We ran PBEsol+DMFT on WTiS3Te (space group P3m1) and found that its calculated band gap E_g is 0.0 eV.

When lead(II) tellurite (space group #76) is calculated with HSE06, the calculated band gap E_g is 3.8 eV.

We ran r2SCAN+U on VSbO2Br (space group #11) and found that its calculated band gap E_g is 2.3 eV.

When CsRbPb2STe2 (space group Cm) is calculated with rMS-RPBEl, the calculated band gap E_g is 1.1 eV.